Simulation summary

cubic PdCuZn₂ intermetallic in #225 by r2SCAN → electrons per atom (filled shells, Pd 4d) 9.6, band centre from the Fermi level (filled shells, Pd 4d) -3.49 eV, electrons per atom (filled shells, Cu 3d) 9.8, band centre from the Fermi level (filled shells, Cu 3d) -3.18 eV, electrons per atom (filled shells, Zn 3d) 10, band centre from the Fermi level (filled shells, Zn 3d) -7.59 eV
hexagonal Lu₅Ge₃O in #193 by r2SCAN → electrons per atom (filled shells, Ge 4p) 3.1, band centre from the Fermi level (filled shells, Ge 4p) -2.58 eV, electrons per atom (filled shells, O 2p) 4.9, band centre from the Fermi level (filled shells, O 2p) -5.96 eV
orthorhombic Pd₂IrTe₂ (palladium iridium telluride) in #72 by r2SCAN → electrons per atom (filled shells, Te 5p) 4.0, band centre from the Fermi level (filled shells, Te 5p) -4.80 eV
triclinic W₆NaCCl₁₈ in #1 by r²SCAN+U+rVV10 → electrons per atom (filled shells, W 5d) 4.5, electrons per atom (filled shells, C 2p) 3.4, band centre from the valence band top (filled shells, C 2p) -4.08 eV, electrons per atom (filled shells, Cl 3p) 5.3, band centre from the valence band top (filled shells, Cl 3p) -3.10 eV
WCrIr2 in I4/mmm by r2SCAN → electrons per atom (filled shells, W 5d) 4.9, band centre from the Fermi level (filled shells, W 5d) -3.33 eV, electrons per atom (filled shells, Cr 3d) 5.0, band centre from the Fermi level (filled shells, Cr 3d) -2.08 eV, electrons per atom (filled shells, Ir 5d) 7.9, band centre from the Fermi level (filled shells, Ir 5d) -3.62 eV
monoclinic AcCuPuO₆ (actinium copper plutonium oxide) in #5 by r²SCAN+U → electrons per atom (filled shells, Cu 3d) 9.2, band centre from the valence band top (filled shells, Cu 3d) -3.25 eV, electrons per atom (filled shells, Ac 6d) 0.9, band centre from the valence band top (filled shells, Ac 6d) -2.87 eV, electrons per atom (filled shells, Ac 5f) 0.4, band centre from the valence band top (filled shells, Ac 5f) -2.22 eV
orthorhombic Cu₅ZnAl intermetallic in #63 by r2SCAN → electrons per atom (filled shells, Cu 3d) 9.8, band centre from the Fermi level (filled shells, Cu 3d) -3.29 eV, electrons per atom (filled shells, Zn 3d) 10, band centre from the Fermi level (filled shells, Zn 3d) -7.60 eV, electrons per atom (filled shells, Al 3p) 3.0, band centre from the Fermi level (filled shells, Al 3p) -3.73 eV
tetragonal Sr₂Au₄GaGe₃ (strontium gold gallium germanide) in #115 by r2SCAN → electrons per atom (filled shells, Au 5d) 9.6, band centre from the Fermi level (filled shells, Au 5d) -5.12 eV, electrons per atom (filled shells, Ga 4s) 1.5, band centre from the Fermi level (filled shells, Ga 4s) -6.19 eV, electrons per atom (filled shells, Ga 4p) 2.4, band centre from the Fermi level (filled shells, Ga 4p) -3.21 eV
monoclinic ZrIrP (zirconium iridium phosphide) in #11 by r2SCAN → electrons per atom (filled shells, Zr 4d) 3.2, band centre from the Fermi level (filled shells, Zr 4d) -3.36 eV, electrons per atom (filled shells, Ir 5d) 7.9, band centre from the Fermi level (filled shells, Ir 5d) -3.71 eV, electrons per atom (filled shells, P 3p) 3.6, band centre from the Fermi level (filled shells, P 3p) -5.58 eV
monoclinic Ba₂CaLaS₄ (barium calcium lanthanum sulfide) in #10 by r²SCAN+rVV10 → electrons per atom (filled shells, Ba 5p) 6.0, band centre from the Fermi level (filled shells, Ba 5p) -14.27 eV, electrons per atom (filled shells, La 5d) 2.0, electrons per atom (filled shells, La 4f) 0.2, band centre from the Fermi level (filled shells, La 4f) -3.50 eV, electrons per atom (filled shells, S 3p) 5.2
rhombohedral Ra₄ZrRu₃O₁₂ (radium zirconium ruthenium oxide) in #166 by r2SCAN → electrons per atom (filled shells, Zr 4d) 1.9, band centre from the valence band top (filled shells, Zr 4d) -4.38 eV, electrons per atom (filled shells, Ru 4d) 6.0, band centre from the valence band top (filled shells, Ru 4d) -3.65 eV, electrons per atom (filled shells, O 2p) 5.0, band centre from the valence band top (filled shells, O 2p) -3.73 eV
monoclinic Sc₂Zn₂Ge₃ (scandium zinc germanide) in #12 by r2SCAN → electrons per atom (filled shells, Sc 3d) 1.9, band centre from the Fermi level (filled shells, Sc 3d) -1.96 eV, electrons per atom (filled shells, Zn 3d) 9.9, band centre from the Fermi level (filled shells, Zn 3d) -7.47 eV, electrons per atom (filled shells, Ge 4s) 1.5, band centre from the Fermi level (filled shells, Ge 4s) -8.55 eV